1. AgBa2C (No. 2): DFT-r2SCAN magnetic moment 0.00 μB per formula unit
2. ZnCuO2 (No. 115): r2SCAN+U (remark: the magnetic order is undecided) total magnetic moment 1.0 μB per formula unit
3. VIr2O7 (No. 129): r2SCAN+rVV10 total spin moment per formula unit 0.00 μB
4. Al3Cu8CoTi4 (No. 123): r2SCAN+rVV10 (remark: another spin order may be lower) net magnetic moment 5.18 μB/formula unit
5. AlCr2Ti2C3 MAX phase: DFT-r2SCAN net moment 0.00 μB/formula unit
6. orthorhombic FeHoO3: PBE+D3 (remark: in its own antiferromagnetic order; 4f moments left out) net magnetic moment 0.00 μB/formula unit
7. Al2GeSiTe6 (P-31m): r2SCAN+rVV10 total magnetic moment 0.00 μB per formula unit
8. NbVO4 (No. 44): RPBE (remark: another spin order may be lower) total spin moment per formula unit 2.00 μB
9. MoLa6O12 (No. 148): DFT-HSE06 magnetic moment per formula unit 0.00 μB
10. Sc8K3S12 (No. 10): DFT-r2SCAN net magnetic moment 0.00 μB per formula unit
11. BiMnTe3 (No. 12): rev-vdW-DF2 total spin moment 0.00 μB/formula unit
12. Fe2Na2OTe2 (No. 139): PBEsol+SOC (remark: another spin order may be lower) net moment 7.94 μB/formula unit
13. GaZn2CuTe4 (No. 121): r2SCAN+rVV10 net magnetic moment 0.00 μB/formula unit
14. RuCoSnAl (P4mm): DFT-PBE total magnetic moment 0.39 μB per formula unit
15. TaAgO3 (No. 12): DFT-HSE06 magnetic moment 0.00 μB/formula unit
16. EuTiCr3As5 (P3m1): DFT-r2SCAN (remark: the magnetic order is undecided) net magnetic moment 4.49 μB per formula unit
17. FeNiRhCu (F-43m): DFT-r2SCAN magnetic moment 4.4 μB/formula unit
18. NbTi5C3 (No. 12): DFT-r2SCAN net magnetic moment 0.00 μB per formula unit
19. GeNF (Pca21): r2SCAN+rVV10 total magnetic moment 0.00 μB per formula unit
20. Y2AgLiTe4 (No. 156): DFT-HSE06 net moment 0.00 μB/formula unit
21. OsTiLaO6 (No. 13): DFT-r2SCAN total magnetic moment per formula unit 0.00 μB
22. Cd7HgTe8 (No. 216): r2SCAN+rVV10 net magnetic moment 0.00 μB/formula unit
23. HgCaO2 (No. 166): DFT-HSE06 total spin moment 0.00 μB per formula unit
24. MgCoSi (P4/nmm): DFT-r2SCAN total magnetic moment per formula unit 0.00 μB